Calculated properties

[PBEsol] CrVO4-type gallium phosphate: volume of the conventional unit cell (Z = 4) = 249.0 Å³
[PET-OMat-S (machine-learned potential)] Fe3MnCo2 (space group Cmmm, #65): volume of the conventional unit cell = 133.0 Å³, number of formula units Z = 2
[PET-OMAD-S (machine-learned potential)] CdHgAsBr (space group R3m, #160): volume of the conventional unit cell (hexagonal axes) = 370.5 Å³, number of atoms in the cell = 12
[HSEsol] SrCa2N2 (space group P-3m1, #164): volume of the conventional unit cell = 90.11 Å³, number of atoms in the cell = 5, volume per atom = 18.02 Å³
[r2SCAN] Hf2PdSb3 (space group P-4m2): volume of the conventional unit cell = 132.6 Å³, number of formula units Z = 1
[r2SCAN+U] Cr8PaTiSn7As7O48 (space group C2, #5): volume of the conventional unit cell (144 atoms) = 1519 Å³
[r2SCAN] LaRhZn2 (space group Cmcm, #63): volume of the conventional unit cell (16 atoms) = 313.9 Å³
[PBE] ScGa3O6 (space group R3): volume of the conventional unit cell (hexagonal axes) = 317.3 Å³, number of formula units Z = 3
[SG4] V5Ir (space group Cmmm, #65): volume of the conventional unit cell = 156.6 Å³, number of atoms in the cell = 12
[vdW-DF] PbSnSeTe (space group R3m, #160): volume of the conventional unit cell (hexagonal axes) = 423.2 Å³, number of formula units Z = 3
[PBEsol] Al2Te3 (aluminum telluride) (space group I4_1md, #109): volume of the conventional unit cell (20 atoms) = 692.7 Å³
[PBEsol] LuTaO4 (space group Pc): volume of the conventional unit cell (12 atoms) = 144.5 Å³